## cubic Yb$_{2}$O$_{3}$
r²SCAN results
cell volume (80 atoms): 1127 Å³